PBEsol gives TaNbB3 (tantalum niobium boride) (space group C2/m, monoclinic) (2 + 2 superlattice) an average volume per atom of 9.9 Å^3/atom.